compound	space group	method	remark	result
MgCd2Zn2Se5	Imm2	DFT (r2SCAN)	-	cell volume 515.5 Å³; number of formula units Z 2
AuAg2Sb4	C2/m	HSE12s	-	cell volume (Z = 2) 349.0 Å³; volume per atom 24.93 Å³
tetragonal NaCuSnN<sub>2</sub>	P-4m2	DFT-PBE	-	cell volume 80.26 Å³; number of atoms in the cell 5
trigonal CuGaP<sub>2</sub>Se<sub>6</sub>	P-31c	HSE06+D3	-	cell volume (Z = 2) 455.8 Å³
monoclinic Mn<sub>4</sub>Rh<sub>5</sub>Sb	C2/m	r²SCAN+rVV10	-	cell volume 287.2 Å³; number of atoms in the cell 20; volume per atom 14.36 Å³
monoclinic Zr<sub>2</sub>N<sub>2</sub>Te	C2/c	DFT (r2SCAN)	-	cell volume (Z = 4) 382.0 Å³
ThOI2	Cm	DFT (LDA)	-	cell volume 218.3 Å³; number of formula units Z 2; volume per atom 27.28 Å³
cubic CsZnH<sub>3</sub>	Pm-3m	LAK	-	cell volume (5 atoms) 72.49 Å³
monoclinic MoOF<sub>2</sub>	C2	r²SCAN+U	-	cell volume 776.2 Å³; number of atoms in the cell 48
monoclinic LaGe	P2<sub>1</sub>/m	DFT-PBEsol	-	cell volume (Z = 2) 103.9 Å³; volume per atom 25.99 Å³
Ag3AsS3	R3c	MACE-MPA-0 (machine-learned potential)	-	cell volume (hexagonal axes) 938.9 Å³; number of formula units Z 6
rubidium lanthanum sulfide (RbLaS2)	R-3m, no. 166	DFT-PBEsol	-	cell volume (hexagonal axes, Z = 3) 356.4 Å³
β-cristobalite-type GeO2	I-42d	DFT (r2SCAN)	-	cell volume 192.8 Å³; number of formula units Z 4
monoclinic Ba<sub>4</sub>AsI<sub>5</sub>	C2/m	rev-vdW-DF2	-	cell volume 974.5 Å³; number of formula units Z 2
orthorhombic SrPdS<sub>2</sub>O	Cmcm	HISS+SOC	doubtful: it relaxed to a cell whose proportions differ from the given one's by over 8%	cell volume 382.8 Å³; number of atoms in the cell 20; volume per atom 19.14 Å³
monoclinic LiTlSrO<sub>3</sub>	P2<sub>1</sub>/m	DFT (r2SCAN)	-	cell volume (Z = 2) 166.7 Å³
Bi2NbVO8	I-4m2	PET-MAD-S 1.6+D3(BJ) (machine-learned potential)	-	cell volume 355.6 Å³; number of formula units Z 2
Cs2Cu4O3	C2/m	r²SCAN+rVV10	-	cell volume (Z = 4) 789.8 Å³; volume per atom 21.94 Å³
tetragonal Zr<sub>2</sub>Pd<sub>2</sub>In	P4/mbm	DFT (r2SCAN)	-	cell volume (Z = 2) 193.3 Å³
L12 Pd<sub>3</sub>Sn	-	DFT-PBE	-	cell volume 65.92 Å³; number of formula units Z 1; volume per atom 16.48 Å³
rhombohedral Li<sub>2</sub>Mg<sub>2</sub>O<sub>3</sub>	R-3m	hybrid DFT (HSE06)	-	cell volume (hexagonal axes) 181.2 Å³; number of formula units Z 3
orthorhombic SrCo<sub>3</sub>B	Imma	MACE-MPA-0 (machine-learned potential)	-	cell volume 300.2 Å³; number of atoms in the cell 20; volume per atom 15.01 Å³
Sb4O5I2	P21/c	r²SCAN+rVV10	-	cell volume (22 atoms) 493.5 Å³; volume per atom 22.43 Å³
monoclinic Na<sub>2</sub>Si<sub>6</sub>O<sub>13</sub>	P2<sub>1</sub>	DFT (r2SCAN)	-	cell volume (42 atoms) 593.0 Å³
Mg2Zn3Se2Te3	R3m	PET-OMAD-S (machine-learned potential)	-	cell volume (hexagonal axes, 30 atoms) 822.1 Å³
monoclinic Pd<sub>4</sub>Cu<sub>3</sub>In<sub>2</sub>	C2/m	DFT-PBEsol	-	cell volume 263.5 Å³; number of formula units Z 2
tetragonal Mg<sub>30</sub>CoVO<sub>32</sub>	P4/mmm	r²SCAN+U	-	cell volume (64 atoms) 597.8 Å³; volume per atom 9.340 Å³
HfCr4Al3	P4/mmm	DFT-PBEsol	-	cell volume (8 atoms) 114.7 Å³
tetragonal HfRhAu<sub>2</sub>	P4/mmm	HISS	-	cell volume 67.35 Å³; number of atoms in the cell 4
monoclinic C<sub>5</sub>Si<sub>3</sub>	Pm	hybrid DFT (HSE06)	-	cell volume 72.99 Å³; number of atoms in the cell 8; volume per atom 9.123 Å³
monoclinic SrSnS<sub>2</sub>	P2<sub>1</sub>/c	DFT (LDA)	-	cell volume 393.0 Å³; number of formula units Z 4
orthorhombic AlWO<sub>4</sub>	Immm	DFT (r2SCAN)	-	cell volume 238.6 Å³; number of formula units Z 4